A 2D sheet of monoclinic ordered Hf₀.₇₅Ti₀.₂₅S₁.₅Se₀.₅ in Cm (1 ML) was studied in HSE06+D3, where its energy of cleavage equals 0.2 J/m^2.
Within r²SCAN+rVV10 with HSE06 band edges, Se vacancy in Hg2Cd3SeS4 in I-4m2 (remark: further charges may be stable) is found to have a transition level (+2/0) above Ev of 0.56 eV and a transition level (+2/0) below Ec of 0.48 eV.